Calculated properties

Hf$_2$Nb$_2$WC$_5$ [R3m, #160]; TM (remark: doubtful: it includes the strain energy of another functional's geometry); E$_{form}$ -0.7 eV per atom
LiO [P42/mnm], +1.6% uniaxial strain along [100], other dimensions held; AM05; frequency of the lowest Γ-point optical mode (negative values denote imaginary frequencies) 108.3 cm⁻¹
LaNaOS [P4/nmm, #129]; BEEF-vdW; theoretical band gap 3.3 eV
NbSe3 [P21/m]; PBEsol; energy below which phonons contribute half of the electrical resistivity at 77 K 9.5 meV
LaAu$_4$InAl$_2$ [R$\bar{3}$m, #166]; r2SCAN; ε″ (interband, 0.5 eV) 58; ε″ (interband, 0.75 eV) 48; ε″ (interband, 1 eV) 38; ε″ (interband, 1.25 eV) 25; ε″ (interband, 1.5 eV) 21; ε″ (interband, 2 eV) 27
YPSe$_2$S$_2$ [P$\bar{1}$, #2], at a temperature of 300 K; r2SCAN+rVV10; phonon thermal conductivity along the a axis 2.9 W/mK; b-direction phonon thermal conductivity k$_{ph}$ 2.4 W/mK; κ$_L$,c 0.72 W/mK
C$_{16}$H$_{14}$I$_2$N$_2$ [P2$_1$/c, #14]; r2SCAN+rVV10; electron band mass 4.60 m₀
Ta$_2$Fe$_3$Sn [P6$_3$/mmc, #194]; r2SCAN (remark: metallic, and in good metals electrons carry most of the heat); B/G 2.25; speed of sound (longitudinal) 4.72 km s⁻¹; shear sound velocity 2.49 km s⁻¹; average sound speed v$_{avg}$ 2.79 km s⁻¹; Debye temperature T$_D$ 337 K; minimum phonon thermal conductivity 0.89 W/mK
MgAu$_5$ [C2/m, #12]; r2SCAN; per-atom electron population of the occupied Au(5d) states 9.8; normalized first moment of the occupied Au 5d projected density of states about E$_F$ -4.58 eV
Ti$_2$CrPd [P4/mmm, #123]; r2SCAN + SOC; magnetic anisotropy energy density -0.10 MJ/m³; MCA energy -0.037 meV per magnetic atom; magnetic polarization J (spin only) 0.05 T
YCu2O4 [C2/c]; r2SCAN+U; volume per atom 11 A^3/atom
SrNiAsH [P4/nmm, #129]; r2SCAN; H-site V$_{zz}$ -0.02 ×10²¹ V/m²
ScZrRuRh [P4mm, #99]; r2SCAN; average partial charge on scandium by Bader partitioning 1.56 e; average partial charge on zirconium by Bader partitioning 1.59 e; average partial charge on ruthenium by Bader partitioning -1.60 e; average partial charge on rhodium by Bader partitioning -1.54 e
CuCo$_3$S$_8$ [R$\bar{3}$, #148]; r2SCAN; per-atom electron population of the occupied Cu(3d) states 9.6; normalized first moment of the occupied Cu 3d projected density of states about E$_F$ -2.62 eV; per-atom electron population of the occupied Co(3d) states 7.7; normalized first moment of the occupied Co 3d projected density of states about E$_F$ -2.15 eV; per-atom electron population of the occupied S(3p) states 4.4; normalized first moment of the occupied S 3p projected density of states about E$_F$ -5.06 eV
fcc actinium; r2SCAN; shear modulus μ 10.8 GPa; modulus of elasticity 27.9 GPa; Poisson's ratio (μ) 0.29; ρ 8.15 g cm⁻³; bulk modulus (K) 22.2 GPa; elastic anisotropy index Aᵁ 1.5; vs lab value: Ac (fcc, Fm-3m): density 10.1 g/cm³
CaCoZn [Cm]; r2SCAN; nearest-neighbour Co–Co distance 2.33 Å; shortest Co–Zn bond length 2.50 Å; shortest Ca–Co bond length 2.82 Å; shortest Ca–Zn bond length 2.87 Å
MgPaF6 [I4/m]; r2SCAN shifted to the HSE06 gap; direct absorption edge (α = 1 μm⁻¹) 5.95 eV; theoretical optical absorption onset relative to E$_g$ 2.05 eV; direct absorption edge (α = 10 μm⁻¹) 6.06 eV; α$_{dir}$(589 nm) 0.00 per μm; limiting efficiency of a 0.5-micrometre-thick solar cell based on the direct absorption spectrum 0.0 %
Li$_3$Ti$_3$Ir$_3$SnSi$_2$ [Imm2, #44]; r2SCAN+D3(BJ)-ATM; theoretical band gap 1.3 eV
hexagonal BaAgSb(0001) grown on rhombohedral Bi$_2$Se$_3$(0001); r2SCAN+rVV10; work of separation per unit area 0.61 J/m²; shortest interatomic distance across the interface 3.14 Å
ordered HgS$_{0.25}$Te$_{0.75}$ [P$\bar{4}$3m, #215]; SOGGA11-X; theoretical band gap 1.3 eV
PrCrGe$_3$ [P6$_3$/mmc, #194]; r2SCAN; Pr c-axis RMS displacement at 298 K 0.098 Å; root-mean-square displacement of praseodymium perpendicular to the c axis at 298 K 0.089 Å; Cr c-axis RMS displacement at 298 K 0.078 Å; root-mean-square displacement of chromium perpendicular to the c axis at 298 K 0.082 Å; Ge c-axis RMS displacement at 298 K 0.095 Å; root-mean-square displacement of germanium perpendicular to the c axis at 298 K 0.078 Å
Cd$_2$FeNpO$_6$ [P$\bar{1}$, #2]; r2SCAN+U; absolute difference between majority- and minority-spin VBM energies 1.01 eV; width of the fully spin-polarized energy window above the CBM 0.38 eV
Ba$_3$Fe$_2$RhO$_9$ [P6$_3$mc, #186]; r2SCAN+U; per-atom electron population of the occupied Ba(5p) states 5.9; occupied Ba 5p band centre relative to the VBM -10.68 eV; per-atom electron population of the occupied Fe(3d) states 5.7; occupied Fe 3d band centre relative to the VBM -5.25 eV; per-atom electron population of the occupied Rh(4d) states 6.6; occupied Rh 4d band centre relative to the VBM -4.72 eV
La$_2$MgNiO$_6$ [R$\bar{3}$, #148]; r2SCAN+U and r2SCAN; frequency of the strongest Raman-active phonon 702 cm⁻¹; area fraction of the most intense Raman line in per cent 37; scattering efficiency of the strongest Raman line 2200 ×10⁻⁹ per cm per sr; sum of the scattering efficiencies of all Raman lines 5800 ×10⁻⁹ per cm per sr; directionally averaged high-frequency permittivity 6.00